DFT results

GGA-PBEsol run on trigonal Ta₂Mg₄O₉ in P3̄c1, P-3c1 order with 17% unlike pairs finished: calculated lowest direct bandgap = 2.236 eV
DD-RSH-CAM run on scheelite-type lanthanum orthoarsenate, substitutional Cl impurity at the O site (ClO) finished: transition level ε(1+/1-) measured from the VBM = 5.51 eV, transition level ε(1+/1-) measured down from the CBM = 2.52 eV
TASK run on monoclinic silver metaborate in C2/m finished: effective mass of electrons = 0.77 m_e
HSE run on orthorhombic Cu₂Br₃ in Imm2 finished: calculated Eg = 0.00 eV
HSE06+SOC run on tetragonal TiBa₂Se₂S₂ in I4/mmm finished: σ/τ (undoped, 300 K) = 0.0024 ×10¹⁸ per Ω m s, σ/τ (undoped, 600 K) = 0.20 ×10¹⁸ per Ω m s, σ/τ (undoped, 900 K) = 1.1 ×10¹⁸ per Ω m s
r²SCAN run on monoclinic HfO2 in P21/c, N on O's site next to Sn on Hf's site (remark: some electrons of N_O–Sn_Hf(-3) may be the host's own) finished: pair binding energy for N_O¹⁻ + Sn_Hf²⁻ → (N_O-Sn_Hf)³⁻ (energy released on pairing) = -0.64 eV
r²SCAN run on La2MgIr3Si4 in P-4m2 finished: real part of the dielectric function at 633 nm = -3.4, imaginary relative permittivity (2nk) at 633 nm = 11
r²SCAN run on orthorhombic Al₄CrZr in Pmma finished: zirconium 4d density of states at the Fermi energy per eV per zirconium atom = 0.55, chromium 3d density of states at the Fermi energy per eV per chromium atom = 0.84, aluminum 3p density of states at the Fermi energy per eV per aluminum atom = 0.17
r²SCAN run on amorphous Si75P17Mg8 oxide (remark: a learned potential made the glass) finished: static relative permittivity = 4.169
PET-MAD-S 1.6 (machine-learned potential) run on monoclinic Ga₅Y₄Ge in C2/m finished: average volume per atom = 21.5 A^3/atom
r2SCAN with HSE06 band edges run on monoclinic CdCu₂GeSe₂S₂ in C2, H interstitial (Hᵢ) finished: transition level ε(1+/1-) measured from the VBM = 1.08 eV, transition level ε(1+/1-) measured down from the CBM = 0.13 eV
r2SCAN+U run on monoclinic TiLiCs₂F₆ in C2/m finished: avg. Bader vol. (Cs) = 34.5 Å^3, avg. Bader vol. (Li) = 2.9 Å^3, avg. Bader vol. (Ti) = 7.9 Å^3, avg. Bader vol. (F) = 15.9 Å^3
r²SCAN run on CaMgIn2 in P4/mmm finished: plasma energy ħω_p = 6.71 eV, Fermi velocity vF (rms) = 9.71 ×10⁵ m/s, figure of merit ρ0λ = 11.2 ×10⁻¹⁶ Ω m², lowest Drude plasma frequency = 6.52 eV, maximum Drude plasma frequency = 6.80 eV, product of bulk resistivity and mean free path (ρ0λ) along the optimal axis = 10.6 ×10⁻¹⁶ Ω m²
r²SCAN run on orthorhombic potassium cadmium trifluoride(010) surface in Pnma, terminated by KF over F, from the bulk band edges finished: surface ionization energy = 6.30 eV
r2SCAN+rVV10 run on SrCa2PbBr8 in P2/m finished: electron DOS mass mde = 5.7 m_e, conduction band effective density of states Nc at room temperature = 3.4e+20 cm⁻³, energy separation to the next conduction band = 0.04 eV, hole effective mass mp* = 1.2 m_e, m*_DOS,h = 1.3 m_e, VB effective density of states at room temperature = 3.6e+19 cm⁻³
r2SCAN+rVV10 run on I4/mmm MoSi2(101) on I41/amd YPO4(100) finished: minimum atom–atom distance between film and substrate = 1.79 Å, dipole potential step across the interface = 1.20 eV